{"compound": "Ba3ZrTi2O9", "space_group": "#38", "method": "rigid-ion Morse (force field)", "remark": "doubtful", "volume of the conventional unit cell (Z = 2) [Å³]": 404.0}